r²SCAN run on ZrNbO4F(012) surface (#17) finished: surface energy = 0.81 J/m²
r²SCAN with HSE06 band edges run on Ag2HgGeS4 (#121), substitutional Al impurity at the Ge site (Al_Ge), defect formation energy minimized over growth conditions (remark: further charges may be stable) finished: formation energy with Fermi level in mid gap = 0.51 eV
HSE run on Pt3HgCd2 (#65) finished: bulk modulus in HSE06 = 156 GPa, shear modulus in HSE06 = 52 GPa, Young's modulus in HSE06 = 140 GPa
r²SCAN run on Ti3Ni3Zn2Ga (#38) finished: formation energy = -0.42 eV per atom